| Formula | Case | Theory | Remark | Change in n-type Schottky barrier height (doped − undoped) [eV] |
|---|---|---|---|---|
| Y substituting for Ni at the NiSi(100)/Si(111) interface | sheet concentration of 1.3×10¹⁴ atoms/cm² | hybrid DFT (HSE06) | another sort of site lies lower; a lone dopant may differ; an idealized interface; the same calculation in r2SCAN failed its lab check | -0.09 |